First-principles data

Crystal	Space group	Theory	Cell volume V (Z = 2) [Å³]
NbVO₄	Pmc2₁	MACE-MPA-0 (machine-learned potential)	155.7